Computed values

1. MoP [P-6m2]: PBEsol average linear thermal expansion coefficient at 300 K 5.216 10⁻⁶/K, heat-capacity-weighted average of the mode Grüneisen parameters at 300 K 1.465, heat capacity at 300 K under constant pressure 42.78 J/(mol K), third-law entropy at 298.15 K 41.06 J/(mol K)